Simulation summary

Rb2Li2OBr2 [I4/mmm] by MACE-MPA-0 (machine-learned potential) → lowest optical phonon at the zone centre (negative if imaginary) -205.2 cm⁻¹
LaLuAg2Cu2Zn6 [Imm2], (010) in-plane biaxial strain of -1.6% by SevenNet-l3i5 (machine-learned potential) → lowest optical phonon at the zone centre (negative if imaginary) 41.47 cm⁻¹
BiGaO3 [Pcca], +1.5% biaxial strain in the (010) plane by PBEsol → lowest optical phonon at the zone centre (negative if imaginary) 16.90 cm⁻¹, mean electronic relative permittivity 5.280, long-wavelength refractive index (mean over directions) 2.298
In5N3As2 [C2] by PET-OMAD-S (machine-learned potential) → lowest optical phonon at the zone centre (negative if imaginary) 69.76 cm⁻¹
Sr2CdSb2 [Cmc21], uniaxial strain ∥ [001]: +0.5% by r2SCAN → lowest optical phonon at the zone centre (negative if imaginary) 52.02 cm⁻¹
C4H12Br6O4Ta2 [P-1] by rVV10 → lowest optical phonon at the zone centre (negative if imaginary) 27.87 cm⁻¹
Fr2Ag3Cl5 [C2/m] by PBEsol → lowest optical phonon at the zone centre (negative if imaginary) -50.91 cm⁻¹, mean electronic relative permittivity 3.664, long-wavelength refractive index (mean over directions) 1.914
β-SeO2, +1.6% equibiaxial strain in (001), other strain components zero by PET-OMat-S+D3(BJ) (machine-learned potential) → lowest optical phonon at the zone centre (negative if imaginary) 16.75 cm⁻¹
Cu2InAlSe4 [I-4], +1.5% equibiaxial strain in (001), other strain components zero by SevenNet-l3i5+D3(BJ) (machine-learned potential) → lowest optical phonon at the zone centre (negative if imaginary) 53.84 cm⁻¹
Pb2CdSnSe4 [R3m], -0.8% uniaxial strain along [0001] by PBEsol → lowest optical phonon at the zone centre (negative if imaginary) 44.63 cm⁻¹
BiSAt [P21/m], +4.5% uniaxial strain along [100], other dimensions held by LDA → lowest optical phonon at the zone centre (negative if imaginary) 34.02 cm⁻¹
InTi2C [R3m], at the lattice parameters of MgTi2C by PET-OMat-S (machine-learned potential) → lowest optical phonon at the zone centre (negative if imaginary) 71.70 cm⁻¹
MgCd3S4 [C2/m], on the lattice of MgCd3Se4 by PBEsol → lowest optical phonon at the zone centre (negative if imaginary) -30.37 cm⁻¹
W2TiCr3 [Amm2] by MACE-MPA-0 (machine-learned potential) → lowest optical phonon at the zone centre (negative if imaginary) 120.0 cm⁻¹
Np2NSb [R-3m] by PBEsol → lowest optical phonon at the zone centre (negative if imaginary) 67.59 cm⁻¹
C40 VSi2 [P6222] by HSE12s → lowest optical phonon at the zone centre (negative if imaginary) 165.9 cm⁻¹
TaCoAl5 [P4/mmm] by HISS → lowest optical phonon at the zone centre (negative if imaginary) 148.1 cm⁻¹
Heusler Ni2MgSb by PBEsol → lowest optical phonon at the zone centre (negative if imaginary) 107.4 cm⁻¹, electron-phonon coupling constant λ 0.529, electrons' mean free path at 300 K 6.816 nm
zircon-type HfSiO4, (001) in-plane biaxial strain of +3% by r²SCAN+D3(BJ) → lowest optical phonon at the zone centre (negative if imaginary) 156.0 cm⁻¹, mean electronic relative permittivity 3.679, long-wavelength refractive index (mean over directions) 1.918, birefringence (extraordinary less ordinary index) 0.070 [experiment: unstrained HfSiO4 (phase not stated): electronic permittivity = 3.8]
In2O3 [C2/m], uniaxial strain ∥ [100]: +1.5% by HSE06 → lowest optical phonon at the zone centre (negative if imaginary) 61.73 cm⁻¹
Al3P2Sb [I-4m2], uniaxial strain ∥ [001]: +1% by r2SCAN → lowest optical phonon at the zone centre (negative if imaginary) 91.11 cm⁻¹, mean lattice thermal conductivity at 300 K 34.55 W/(m K), lattice thermal conductivity across the c axis at 300 K 40.45 W/(m K), mean lattice thermal conductivity at 300 K with a single isotope of each element 35.09 W/(m K)
MgYScCo2 [I-4m2] by PBEsol → lowest optical phonon at the zone centre (negative if imaginary) 108.7 cm⁻¹
Cr2CP2 [C2/m], on the lattice of V2CP2 by rVV10 → lowest optical phonon at the zone centre (negative if imaginary) 98.23 cm⁻¹
Cu8Ag [I4/mmm] by PBEsol → lowest optical phonon at the zone centre (negative if imaginary) 122.5 cm⁻¹
ZrPt2S2Se4 [C2/m] by HSE06+D3(BJ) → lowest optical phonon at the zone centre (negative if imaginary) -57.03 cm⁻¹
CaMgAsI [R-3m], at the lattice parameters of CaMgSbI by PET-OMat-S+D3(BJ) (machine-learned potential) → lowest optical phonon at the zone centre (negative if imaginary) 34.43 cm⁻¹
Ti4MgC2P [P-6m2] by PET-OMat-S (machine-learned potential) → lowest optical phonon at the zone centre (negative if imaginary) 105.2 cm⁻¹
CaMgSe2 [Cmcm] by r2SCAN → lowest optical phonon at the zone centre (negative if imaginary) -50.10 cm⁻¹
BaRhO6I [P312], +2.25% shear, axes [11-20] and [0001] by PBEsol → lowest optical phonon at the zone centre (negative if imaginary) 83.15 cm⁻¹, mean electronic relative permittivity 5.650, long-wavelength refractive index (mean over directions) 2.377
LaLuO3 [P63/mmc] by PBEsol → lowest optical phonon at the zone centre (negative if imaginary) 57.39 cm⁻¹, mean electronic relative permittivity 4.291, long-wavelength refractive index (mean over directions) 2.071, birefringence (extraordinary less ordinary index) -0.036
Al2PbBr6 [R3] by rVV10 → lowest optical phonon at the zone centre (negative if imaginary) 29.02 cm⁻¹
In3Ga2PAs4 [Imm2] by r2SCAN → lowest optical phonon at the zone centre (negative if imaginary) 46.04 cm⁻¹